Calculated properties

Compound & Space group & Case & Method & Remark & Result \\
\hline
4H-silicon carbide & - & Er-for-C substitution, site 2a at 0 0 0.19 & r²SCAN with HSE06 band edges & further charges may be stable; 4f levels left out & transition level above valence band (+3/+2) 1.26 eV; transition level below conduction band (+3/+2) 1.88 eV; transition level above valence band (+2/+1) 2.08 eV; transition level below conduction band (+2/+1) 1.06 eV; transition level above valence band (+1/-1) 2.63 eV; transition level below conduction band (+1/-1) 0.52 eV \\
tetragonal BaTiN₂ (barium titanium nitride) & I4̄2d, no. 122 & - & PBEsol & - & lowest optical phonon at the zone centre (negative if imaginary) 83.77 cm⁻¹; mean electronic relative permittivity 7.812; long-wavelength refractive index (mean over directions) 2.795 \\
orthorhombic CsIrTaO₆ (cesium iridium tantalum oxide) & Imma, no. 74 & - & r²SCAN shifted to the HSE06 gap & - & refractive index at long wavelengths 2.63; electronic permittivity 6.94; refractive index at 589 nm 2.75; birefringence at long wavelengths 0.393; birefringence at 589 nm 0.284; onset of direct absorption at 1 per μm 1.51 eV \\
monoclinic Sr₄Nb₅O₁₅ (strontium niobium oxide) & C2/m, no. 12 & - & G0W0@r²SCAN & - & narrowing of the bands at the Fermi level by G0W0 from r2SCAN 7 %; occupied bandwidth by G0W0 from r2SCAN 0.77 eV; quasiparticle weight Z at the Fermi level by G0W0 from r2SCAN 0.628 \\
triclinic C₁₄H₁₄Cl₂CuN₂O₂ & P1̄, no. 2 & - & r²SCAN+rVV10 & - & field gradient Vzz (N) -6.29 ×10²¹ V/m²; field gradient's asymmetry (N) 0.20; quadrupole coupling size (N) 3.11 MHz; highest NQR line (N) 2.49 MHz; field gradient Vzz (Cu) -13.6 ×10²¹ V/m²; field gradient's asymmetry (Cu) 0.18 \\
cubic La₃ScO (lanthanum scandium oxide) & Pm3̄m, no. 221 & - & r²SCAN+rVV10 & - & electrons per atom (filled shells, O 2p) 4.7; band centre from the Fermi level (filled shells, O 2p) -4.91 eV \\
cubic CoMn₂S₄ (cobalt manganese sulfide) & Fd3̄m, no. 227 & - & HSE06 & - & computed band gap 0.0 eV \\
α-HoSF & - & electrons & HSE06 & - & Seebeck coefficient at 900 K (doping 1e+18 per cm³) -520 μV/K; Seebeck coefficient at 900 K (doping 1e+19 per cm³) -324 μV/K; Seebeck coefficient at 900 K (doping 1e+20 per cm³) -144 μV/K \\
trigonal beryllium telluride (BeTe) & P3̄m1, no. 164 & - & r²SCAN+rVV10 & - & layer electron affinity 2.63 eV; layer thickness between outermost nuclei 3.41 Å; layer strain when freed 0.0 %; layer spacing in the crystal 6.98 Å; shortest contact between layers 4.23 Å \\
orthorhombic dicalcium germanide & - & at 300 K & r2SCAN & - & median free path (heat carriers) 11 nm; median speed (heat carriers) 2.3 km/s; median lifetime (heat carriers) 4.6 ps \\
palmierite-type Ba3Nb2O8 & R-3m & (10-11) surface & r2SCAN & - & surface ionization energy 4.7 eV \\
Ta2Mn & P21/m & - & MACE-MPA-0 (machine-learned potential) & - & formation energy 0.0 eV/atom \\
Cs3La2ErTe6 & C2/m & - & r²SCAN+rVV10 & - & distance to the next valence band 0.00 eV \\
tetragonal Hg₄SnSe₅ (mercury tin selenide) & I4/mmm, no. 139 & - & HSE06 & - & computed band gap 0.0 eV \\
Ba2Au5Zn5 & Amm2 & - & r2SCAN & - & absorption of a small sphere in water (400 to 700 nm) 22 μm²/μm³; absorption of a small sphere in water (700 to 1350 nm) 4.6 μm²/μm³ \\
Pt2Si & P-62m & Al substituting for Pt (11-fold site), 5.56% Al & HSE06 & - & density of states within about 0.4 eV of the Fermi level 0.147 states/eV per atom \\
CrB-type calcium monosilicide & - & -3% uniaxial strain along [100], other dimensions held & PBEsol & - & density of states within about 0.2 eV of the Fermi level 0.483 states/eV per atom; mean Fermi velocity 3.888 10⁵ m/s; Drude plasma energy (mean over directions) 3.178 eV; resistivity times mean free path, ρλ (mean over directions) 23.05 10⁻¹⁶ Ω m²; energy relative to the unstrained cell 6.483 meV/atom; uniaxial stress, positive in tension -3.087 GPa \\
Hf2FeN & P63/mmc & - & PBEsol+SOC & - & magnetic moment 0.2 μB/atom \\
orthorhombic ordered Ga₀.₂₅In₀.₅Al₀.₂₅N & Cmmm, no. 65 & on the lattice of ScIn2AlN4 & r2SCAN & - & lowest optical phonon at the zone centre (negative if imaginary) -226.9 cm⁻¹ \\
hexagonal Hf₂CAs & P6₃/mmc, no. 194 & +1% biaxial strain in the (0001) plane & PBEsol & - & volume 16 Å³/atom \\
Si-site Ga at the interface of TiSi₂(010) (C54 structure) with silicon (001) & - & 1.35×10¹⁴ per cm² & HSE06 & the contact is strongly strained; the reference site may not be converged; an idealized interface; the same calculation in r2SCAN failed its lab check & segregation energy (from the interior of Si) -1.43 eV; segregation energy (from the interior of C54-TiSi2) -0.87 eV; partition energy (inside C54-TiSi2 less inside Si) -0.56 eV \\
Pnma GdAlO3(100) on P42/mnm GeO2(100) & - & - & r²SCAN+rVV10 & - & work of separation 2.26 J/m²; shortest distance across 1.82 Å; interface dipole -1.52 eV \\
tetragonal Fe-Co-Pt compound Fe₃Co₃Pt₂ & P4mm, no. 99 & - & MACE-MPA-0 (machine-learned potential) & - & volume 13 Å³/atom \\
In2Se3 & Cc & N on Se's site, site 4a at 0.14 0.27 0.9 & r²SCAN+rVV10 with HSE06 band edges & further charges may be stable & transition level above valence band (0/-1) 0.38 eV; transition level below conduction band (0/-1) 1.10 eV \\